* cation-first In2PAs/GaInAs2 interface with GaInAs2 under +0% strain: PBEsol barrier strain magnitude 1.82 %